First-principles data

r²SCAN predicts that ScZr₂TlC₂S₂ (No. 166) has an average volume per atom of 17.4 Å3/atom.